{"compound": "rhombohedral Ba2PtSe", "space_group": "R-3m", "method": "r2SCAN+rVV10", "one-dimensional rms displacement of Ba atoms at 298 K [Å]": 0.111, "one-dimensional rms displacement of Pt atoms at 298 K [Å]": 0.125, "one-dimensional rms displacement of Se atoms at 298 K [Å]": 0.111}
{"compound": "Ti3O", "space_group": "R-3c", "method": "HSE06 hybrid DFT", "calculated energy gap [eV]": 0.0}
{"compound": "tetragonal Cs8Ag", "space_group": "I4/m", "method": "r2SCAN meta-GGA", "mass density [g/cm3]": 2.11, "cohesive energy (E_coh) [eV atom⁻¹]": 0.87, "electronic DOS g(E_F) [per eV per atom]": 0.936}
{"compound": "Ti3AuCN", "space_group": "P-3m1", "method": "r2SCAN meta-GGA", "titanium 3d occupation number per atom": 2.7, "barycentre of the filled part of the Ti 3d band referenced to the Fermi energy [eV]": -2.92, "gold 5d occupation number per atom": 9.6, "barycentre of the filled part of the Au 5d band referenced to the Fermi energy [eV]": -4.85, "carbon 2p occupation number per atom": 3.4, "barycentre of the filled part of the C 2p band referenced to the Fermi energy [eV]": -3.42}
{"compound": "NiPt(NH3)4(C2O4)2·4H2O", "space_group": "I222", "method": "r2SCAN+U+rVV10", "absolute local spin moment on Ni including SOC [μB]": 1.71, "net spin moment with SOC [μB per formula unit]": 2.00}
{"compound": "orthorhombic Cs2SO4", "system": "F replacing O, 4c site (0.44, 0.25, 0.59)", "method": "HSE06 hybrid DFT", "transition level ε(+1/-1) measured from the VBM [eV]": 3.58, "transition level ε(+1/-1) measured down from the CBM [eV]": 3.44}
{"compound": "hexagonal Y3Pd2Ag3", "space_group": "P-62m", "method": "r2SCAN meta-GGA", "ε″ (interband, 3 eV)": 7.8, "ε″ (interband, 5 eV)": 5.6}
{"compound": "trigonal MgSnTeO6", "space_group": "P-31c", "method": "r2SCAN shifted to the HSE06 gap", "n_o(589 nm)": 1.98, "real part of the refractive index for E ∥ c at 589 nm": 1.95}
{"compound": "monoclinic AuInSi2Te6", "space_group": "C2/c", "method": "r2SCAN+rVV10", "energy above the convex hull [meV/atom]": 96, "cohesive energy (E_coh) [eV atom⁻¹]": 3.21, "mass density [g/cm3]": 5.83, "ΔH_f (incl. SOC) [eV atom⁻¹]": -0.084}
{"compound": "trigonal Li3PrP2", "space_group": "P-3m1", "method": "r2SCAN shifted to the HSE06 gap", "remark": "4f levels left out", "calculated E_onset − E_g [eV]": 0.71, "direct absorption onset at α = 10 μm⁻¹ [eV]": 1.60, "direct absorption coefficient at 589 nm [per μm]": 26, "ideal solar cell efficiency η (thickness L = 0.5 μm, direct absorption) [%]": 11.3}
{"compound": "monoclinic Hf6Fe2N", "space_group": "P2_1/c", "method": "r2SCAN meta-GGA", "absolute local spin moment on Fe including SOC [μB]": 1.24}
{"compound": "MnTi2O5", "space_group": "C2/c", "method": "r2SCAN, with HSE06's ε∞", "static relative permittivity": 36}
{"compound": "Zr6CO", "space_group": "P-31c", "method": "r2SCAN meta-GGA", "elastic stiffness C11 [GPa]": 197, "elastic stiffness C12 [GPa]": 114, "elastic stiffness C13 [GPa]": 83.5, "elastic stiffness C33 [GPa]": 237, "elastic stiffness C44 [GPa]": 72.1, "elastic stiffness C15 [GPa]": -9.1}
{"compound": "monoclinic BeSnF4", "space_group": "P2_1/m", "method": "r2SCAN+rVV10", "in-plane electron mass [m_0]": 0.85, "m_e* (DOS) [m_0]": 1.8, "effective density of states in the conduction band at 300 K [cm^-3]": 6e+19, "energy separation between the two lowest conduction bands [eV]": 0.00, "hole mass [m_0]": 2.7, "in-plane effective mass of holes [m_0]": 7.1}
{"compound": "triclinic InAl4AsPSb3", "space_group": "P1", "method": "r2SCAN meta-GGA", "atomic volume [Å³ per atom]": 27}
{"compound": "rhombohedral HgZrO3", "space_group": "R-3c", "method": "r2SCAN meta-GGA", "bulk modulus B [GPa]": 181}